First-principles data

Ti$_{7}$Ga$_{2}$ (P$\bar{3}$m1) | DFT-r2SCAN | imaginary part of the dielectric constant due to interband transitions at 0.5 eV 65 | imaginary part of the dielectric constant due to interband transitions at 0.75 eV 49 | imaginary part of the dielectric constant due to interband transitions at 1 eV 35 | imaginary part of the dielectric constant due to interband transitions at 1.25 eV 28 | imaginary part of the dielectric constant due to interband transitions at 1.5 eV 25 | imaginary part of the dielectric constant due to interband transitions at 2 eV 23